Formula, Symmetry, Method, Conventional cell volume (24 atoms) [Å³]
ordered Sn0.75Si0.25Se2, C222, PBEsol, 633.5